Computed values

[r2SCAN] ordered MgSe0.75S0.25 in R3m: D_calc = 3.00 g/cm^3, E_compound − E_competing phases = 19 meV/atom, energy of cohesion = 3.68 eV/atom
[r2SCAN+rVV10 with HSE06 band edges] strontium aluminum selenide (SrAl2Se4) in Cccm, lithium atom occupying a strontium lattice site, at the chemical potential limit most favorable to the defect (remark: further charges may be stable): formation energy (charge 0, Fermi level at VBM) = 1.45 eV, formation energy (charge -1, Fermi level at VBM) = 2.06 eV
[r2SCAN] yttrium cobalt germanide (YCoGe) in Pnma: mean atomic volume = 18 Å^3/atom
[r2SCAN] NaLuP2S6 in P-1: C24 = -4.6 GPa, C25 = -0.5 GPa, C26 = -2.1 GPa, C34 = -6.2 GPa, C35 = -5.7 GPa, C36 = 2.9 GPa
[r2SCAN] TiV2N in P4/nmm: absolute value of eQV_zz/h at the nitrogen nucleus = 0.532 MHz, highest ν_NQR(N) = 0.431 MHz
[r2SCAN] barium platinum fluoride (BaPtF) in R-3m, at a temperature of 600 K: a-axis κph within one 100 nm crystallite = 2.8 W/m-K, intragranular κ_lat along the b axis (grain size 100 nm) = 2.8 W/m-K, grain-interior phonon thermal conductivity parallel to c at 100 nm grain size = 0.93 W/m-K
[r2SCAN] FeRh3Al4 intermetallic in P4/mmm: occupation n_3d per Fe atom = 7.0, occupied Fe 3d band center relative to the Fermi level = -1.86 eV, occupation n_4d per Rh atom = 8.5, occupied Rh 4d band center relative to the Fermi level = -3.36 eV, occupation n_3p per Al atom = 2.1, occupied Al 3p band center relative to the Fermi level = -4.46 eV
[r2SCAN] magnesium ruthenium antimonide (MgRu4Sb12) in Im-3: mean atomic volume = 24 Å^3/atom
[r2SCAN] Pd5Pt6Bi intermetallic in Immm: average Bader volume per Pd atom = 14.4 Å3, average Bader volume per Pt atom = 16.9 Å3, average Bader volume per Bi atom = 16.4 Å3
[r2SCAN] lanthanum silver titanium oxide (LaAg3Ti4O12) in Im-3: DOS at the Fermi level = 0.26 per eV per atom
[r2SCAN] NbP in P-6m2: 1D u_rms(Nb) at 298 K = 0.051 Å, 1D u_rms(P) at 298 K = 0.060 Å
[r2SCAN+rVV10 shifted to the HSE06 gap] sodium scandium telluride (NaScTe2) in R-3m: no(589 nm) = 3.70, refractive index along the c axis at 589 nm = 2.86